formula; space group; case; functional; WF [eV]
rhombohedral Ag2LaCa2Ge2; #166; (11-20)-oriented surface, film 11.4 angstroms in thickness; vdW-DF3-opt2; 3.52